{"formula": "PtCu4Zn2", "sg": "Immm", "xc": "PBEsol", "net moment per formula unit [μB]": 0.00}
{"formula": "Hf1 Ir1 Lu1 Rh1", "sg": "F-43m", "xc": "LDA", "net moment per formula unit [μB]": 0.00}
{"formula": "Fe4 Mo6 O24 Zn3", "sg": "P-1", "xc": "r2SCAN+U", "net moment per formula unit [μB]": 14.00}
{"formula": "N1 Ra2", "sg": "R-3m", "xc": "r2SCAN+rVV10", "net moment per formula unit [μB]": 0.00}
{"formula": "B2 Mg1 O6 Sn1", "sg": "R-3", "xc": "r2SCAN+rVV10", "net moment per formula unit [μB]": 0.00}
{"formula": "Cd1 H2 Y2", "sg": "I4/mmm", "xc": "PBEsol", "net moment per formula unit [μB]": 0.00}
{"formula": "Al1 Au2 Ti1", "sg": "P4/mmm", "xc": "r2SCAN-L", "net moment per formula unit [μB]": 1.06}
{"formula": "Ba2 I2 O1", "sg": "Ibam", "xc": "r²SCAN", "net moment per formula unit [μB]": 0.00}
{"formula": "Au7 Cs4 Sn2", "sg": "R-3m", "xc": "r²SCAN", "net moment per formula unit [μB]": 0.00}
{"formula": "Cl1 I2 Zn1", "sg": "C2", "xc": "r2SCANh", "net moment per formula unit [μB]": 0.00}
{"formula": "FeCoPtNi", "sg": "Pmmm", "xc": "PBE", "net moment per formula unit [μB]": 5.54}
{"formula": "Ca7 Sc16 Se32 Zn1", "sg": "C2/m", "xc": "r²SCAN", "net moment per formula unit [μB]": 0.00}
{"formula": "Li1 Pd1 Si1", "sg": "P63/mmc", "xc": "r²SCAN", "net moment per formula unit [μB]": 0.00}
{"formula": "Ca2FePtO6", "sg": "P21/c", "xc": "r2SCAN+U", "net moment per formula unit [μB]": 0.00}
{"formula": "Cu1 Ni1 O2", "sg": "C2/m", "xc": "LDA", "remark": "other calculations of this phase find no net moment", "net moment per formula unit [μB]": 0.82}
{"formula": "Li2 O4 Ti1 Zn1", "sg": "P4/nmm", "xc": "r²SCAN", "net moment per formula unit [μB]": 0.00}
{"formula": "Fe2 Ir1 Rh6", "sg": "C2/m", "xc": "r²SCAN", "remark": "other calculations of this phase find no net moment", "net moment per formula unit [μB]": 7.13}
{"formula": "cementite (iron carbide)", "sg": "Pnma", "xc": "PBEsol", "net moment per formula unit [μB]": 4.95}
{"formula": "In1 Sb1 Te2", "sg": "R-3m", "xc": "r2SCAN+rVV10", "net moment per formula unit [μB]": 0.00}
{"formula": "Ir1 O5 W1", "sg": "Pm", "xc": "HSE06", "remark": "another spin order may be lower", "net moment per formula unit [μB]": 1.10}
{"formula": "C3 Ti2 W1", "sg": "C2/m", "xc": "r²SCAN", "net moment per formula unit [μB]": 0.00}
{"formula": "Cl2 Er2 Sb1", "sg": "P-3m1", "xc": "r2SCAN+D4", "remark": "4f moments left out", "net moment per formula unit [μB]": 0.00}
{"formula": "lanthanum chromite", "sg": "Pm-3m", "xc": "PBEsol", "remark": "not the ground state", "net moment per formula unit [μB]": 3.0}
{"formula": "Ba1 Ir1 Si1", "sg": "P213", "xc": "r²SCAN", "net moment per formula unit [μB]": 0.00}
{"formula": "PtNi5", "sg": "P4/mmm", "xc": "r2SCAN+rVV10", "net moment per formula unit [μB]": 4.02}
{"formula": "K4NaHg3F12", "sg": "Im-3m", "xc": "r²SCAN", "net moment per formula unit [μB]": 0.99}
{"formula": "Cd1 Li2 O4 Ti1", "sg": "I-42m", "xc": "r²SCAN", "net moment per formula unit [μB]": 0.00}
{"formula": "orthorhombic dicobalt silicide", "xc": "OFR2", "net moment per formula unit [μB]": 0.97}
{"formula": "α-titanium trichloride", "xc": "LDA", "net moment per formula unit [μB]": 1.0}
{"formula": "D019 Fe3Ga", "sg": "P63/mmc", "xc": "r²SCAN", "net moment per formula unit [μB]": 7.4}
{"formula": "N2 O4 S6", "sg": "P1", "xc": "r2SCAN+D4", "net moment per formula unit [μB]": 0.00}
{"formula": "Ca4SnS5", "sg": "I4/mmm", "xc": "r2SCAN+rVV10", "net moment per formula unit [μB]": 0.00}